{"formula": "orthorhombic GeSbS", "sg": "Pnna", "case": "temp. 300 K", "xc": "r2SCAN+rVV10", "wavenumber below which modes carry 50% of the heat in a polycrystal with 100 nm grains [cm⁻¹]": 36, "wavenumber below which modes carry 90% of the heat in a polycrystal with 100 nm grains [cm⁻¹]": 108}
{"formula": "tetragonal TiPdCd", "sg": "P4/nmm", "xc": "r2SCAN", "N_3d(E_F) of Ti in states/(eV·Ti atom)": 0.79, "N_4d(E_F) of Pd in states/(eV·Pd atom)": 0.26, "N_4d(E_F) of Cd in states/(eV·Cd atom)": 0.006}
{"formula": "tetragonal ZnIrSbO6", "sg": "P42nm", "case": "temp. 600 K", "xc": "r2SCAN", "κ_lat [W m-1 K-1]": 8.0, "lattice thermal conductivity κ_l in the absence of isotopic disorder [W m-1 K-1]": 8.1, "κ_L at 100 nm grain size [W m-1 K-1]": 5.7, "thermal diffusivity due to phonons [mm²/s]": 2.3, "isochoric volumetric heat capacity [MJ/(m³ K)]": 3.44, "heat-capacity-weighted mean anharmonic linewidth relative to frequency (%)": 2.3}
{"formula": "monoclinic RhPt2Cu8", "sg": "C2/m", "xc": "r2SCAN", "absorption cross section per unit volume of a small sphere in water from 400 to 700 nm [μm²/μm³]": 17, "absorption cross section per unit volume of a small sphere in water from 700 to 1350 nm [μm²/μm³]": 3.7}
{"formula": "orthorhombic barium monosilicide", "sg": "Cmcm", "xc": "HSE06 with spin–orbit coupling", "undoped electrical conductivity over relaxation time along the c axis at room temperature [×10¹⁸ per Ω m s]": 120, "undoped electrical conductivity over relaxation time along the c axis at 600 K [×10¹⁸ per Ω m s]": 130, "undoped electrical conductivity over relaxation time along the c axis at 900 K [×10¹⁸ per Ω m s]": 130}
{"formula": "orthorhombic MnNi5", "sg": "Cmmm", "xc": "r2SCAN", "remark": "metallic, and in good metals electrons carry most of the heat", "electronic contribution to the thermal conductivity (WF law, PBEsol, 300 K) [W m-1 K-1]": 120, "bulk modulus divided by modulus of rigidity": 1.96, "longitudinal sound velocity [km/s]": 6.13, "transverse elastic wave velocity v_t [km/s]": 3.38, "average sound speed v_avg [km/s]": 3.76, "Debye temperature θ_D [K]": 504, "minimum phonon thermal conductivity [W m-1 K-1]": 1.5}
{"formula": "rhombohedral Ta2Mo2O11", "sg": "R-3m", "xc": "r2SCAN+rVV10", "E_above_hull [meV atom⁻¹]": 16, "crystal binding energy relative to isolated atoms [eV per atom]": 6.56, "ρ_calc [g/cm^3]": 5.30, "DFT+SOC formation energy [eV per atom]": -2.559}
{"formula": "cubic Cs3AsO3", "sg": "P213", "xc": "r2SCAN+rVV10", "abs(C_Q) for O [MHz]": 5.80, "highest ν_NQR(O) [MHz]": 1.74}
{"formula": "hexagonal Ca3PtIn3Si2", "sg": "P-62m", "xc": "r2SCAN", "ρλ product along the least favorable axis [×10⁻¹⁶ Ω m²]": 31.9}
{"formula": "triclinic ZnGa2Se2S2", "sg": "P1", "xc": "r2SCAN", "remark": "signs depend on the cell's orientation", "EO coefficient r33 [pm/V]": -0.17, "EO coefficient r31 [pm/V]": 0.15, "EO coefficient r12 [pm/V]": -0.11, "EO coefficient r61 [pm/V]": -0.08, "EO coefficient r21 [pm/V]": -0.05, "EO coefficient r62 [pm/V]": -0.01}
{"formula": "monoclinic ordered SnTe0.5Se0.5(110) slab", "sg": "Pm", "xc": "r2SCAN+rVV10", "surface energy [J/m^2]": 0.29}
{"formula": "tetragonal V2Mn2C", "sg": "P4/nmm", "case": "double counting: fixed, bands: pbesol, kelvin: 600", "xc": "PBEsol+DMFT at 600 K with a fixed double counting, paramagnetic", "PM-state E_gap (DMFT) [eV]": 0.0, "DMFT mass enhancement": 1.93, "DMFT-calculated electronic heat capacity coefficient per f.u. [mJ/(mol K²)]": 18.7, "largest long-lived local moment along one axis in paramagnetic DMFT [μB]": 1.28, "largest unscreened (instantaneous) local moment along one axis within DMFT [μB]": 2.44}
{"formula": "orthorhombic Y6Ag5Al", "sg": "Cmmm", "xc": "r2SCAN", "absorption cross section per unit volume of a small sphere in water from 400 to 700 nm [μm²/μm³]": 27, "absorption cross section per unit volume of a small sphere in water from 700 to 1350 nm [μm²/μm³]": 8.4}
{"formula": "MoO2-type technetium dioxide", "xc": "HSE06", "computed E_g^dir [eV]": 1.83}
{"formula": "ferroelectric orthorhombic hafnia", "case": "hafnium–oxygen divacancy (v_Hf–v_O)", "xc": "HSE06", "remark": "v_Hf–v_O(-4) may not be converged; v_Hf(-4) may not be converged; v_Hf can rearrange into a lower defect", "binding energy E_b (v_Hf^{-4} + v_O^{0} → (v_Hf–v_O)^{-4}, positive = bound) [eV]": 0.22}
{"formula": "cubic Ca6Ge2ON", "sg": "Fm-3m", "xc": "r2SCAN", "unscreened free-carrier plasma energy ħω_p [eV]": 2.74, "first (lowest) plasmon energy [eV]": 10.45, "solar-weighted absorptance of an optically thick sample [%]": 71, "daylight transmittance of a 10 nm film [%]": 65, "⟨ε_2^inter⟩ (800–2500 nm)": 2.9}
{"formula": "MoS2 (0001) [P63/mmc]/CsF (100) [Fm-3m] stack", "xc": "r2SCAN+rVV10 with HSE06 band edges", "valence band offset ΔE_v (positive if lower in CsF) [eV]": 1.10, "conduction band offset ΔE_c (positive if lower in CsF) [eV]": -4.80}
{"formula": "triclinic Li4FeNbTe2O12", "sg": "P1", "xc": "r2SCAN+U shifted to the HSE06 gap", "long-wavelength limit of the optical refractive index n_∞": 2.06, "high-frequency dielectric constant": 4.26, "index of refraction at 589 nm": 2.13, "long-wavelength Δn": 0.032, "optical birefringence at 589 nm": 0.039, "constringence": 21}
{"formula": "LiOsWO6", "sg": "P42nm", "xc": "r2SCAN", "principal component of the electric field gradient at the lithium site [×10²¹ V/m²]": 0.098, "EFG asymmetry parameter η at the Li site": 0.63, "abs(C_Q) for Li [MHz]": 0.095, "highest ν_NQR(Li) [MHz]": 0.051, "principal component of the electric field gradient at the tungsten site [×10²¹ V/m²]": -3.46}
{"formula": "orthorhombic LaPdZn4", "sg": "Pmma", "xc": "r2SCAN", "absorption cross section per unit volume of a small sphere in water from 400 to 700 nm [μm²/μm³]": 18, "absorption cross section per unit volume of a small sphere in water from 700 to 1350 nm [μm²/μm³]": 5.5}
{"formula": "Y2SiO5 (001)/Pb (111) interface", "xc": "r2SCAN+rVV10", "interfacial distance [Å]": 2.57}
{"formula": "a-CH (atomic ratio C:H = 86:14, mass density 2.292 g cm⁻³)", "xc": "r2SCAN+rVV10", "remark": "a learned potential made the glass", "cell pressure [GPa]": 3.7}
{"formula": "ZnTiN2", "sg": "Pna21", "case": "(010) surface, ending in ZnTiN2 over ZnTiN2, pattern: 2 of 2 that end so", "xc": "r2SCAN", "surface energy [J/m^2]": 1.80}
{"formula": "monoclinic ordered Na0.25Li0.75VO3", "sg": "C2", "xc": "r2SCAN", "V–O nearest-neighbor distance [Å]": 1.64, "Li–O nearest-neighbor distance [Å]": 1.92, "Na–O nearest-neighbor distance [Å]": 2.30}
{"formula": "cubic ordered Hg0.25Cd0.75Se", "sg": "P-43m", "case": "electron carriers", "xc": "HSE06 with spin–orbit coupling", "S (300 K, doping 1e+18 cm⁻³) [μV/K]": -187, "S (300 K, doping 1e+19 cm⁻³) [μV/K]": -60}
{"formula": "hexagonal calcium disilicide", "sg": "P63mc", "xc": "r2SCAN", "L*": 71, "CIELAB red-green coordinate a*": 1, "CIE b*": -7, "chroma (C*_ab)": 7}
{"formula": "hexagonal V12Al3C8(0001) slab", "sg": "P63/mcm", "xc": "r2SCAN", "surface energy [J/m^2]": 2.49}
{"formula": "hexagonal ordered W0.25Mo0.75STe", "sg": "P-6m2", "case": "strained +1.5% in shear between [11-20] and [1-100]", "xc": "BEEF-vdW", "computed VBM–CBM gap [eV]": 0.00}
{"formula": "monoclinic Sr2(Cl2)(SeO4)2", "sg": "C2/m", "xc": "HSE06", "computed VBM–CBM gap [eV]": 4.10}
{"formula": "Fr2VCl5F", "sg": "I4mm", "xc": "r2SCAN+U+rVV10", "Néel temperature [K]": 0.67, "molecular-field ordering temperature [K]": 1.6, "paramagnetic Curie–Weiss temperature [K]": -1.7, "magnon bandwidth W [meV]": 0.86, "maximum magnon velocity [km/s]": 0.67}
{"formula": "trigonal ScMgCu2Ga2", "sg": "P-3m1", "xc": "r2SCAN", "number of electrons in occupied 4p states per Ga atom": 2.9, "DOS-weighted average of E − E_F over occupied Ga 4p states [eV]": -2.65}
{"formula": "rhombohedral ordered Y2Se0.25S0.75", "sg": "R-3m", "xc": "r2SCAN+rVV10", "remark": "metallic, and in good metals electrons carry most of the heat", "bulk modulus divided by modulus of rigidity": 2.30, "longitudinal sound velocity [km/s]": 4.65, "transverse elastic wave velocity v_t [km/s]": 2.44, "average sound speed v_avg [km/s]": 2.73, "Debye temperature θ_D [K]": 273, "minimum phonon thermal conductivity [W m-1 K-1]": 0.60}